First-principles data

Task: estimate the r²SCAN result for Cs2Al2Si3O10 (Fdd2).
Answer: hole mass (along c) 1.9 m_e, hole mass (along b) 12 m_e and hole mass (along a) 14 m_e

Q: What does r²SCAN give for monoclinic Ca₂Cu(AsO₄)₂·2H₂O (P2₁/c, no. 14)?
A: The hole mass (at 3° from c) is 6.3 m_e.

Q: What does r²SCAN give for trigonal AgMgRuF₆ (P-31c, no. 163)?
A: The hole mass (in the ab plane) is 10 m_e and the hole mass (along c) is 8.8 m_e.

Q: What does r²SCAN give for orthorhombic LiCa₂InGe₂ (Pnma, no. 62)?
A: The hole mass (along b) is 0.092 m_e, the hole mass (along c) is 0.45 m_e and the hole mass (along a) is 0.55 m_e.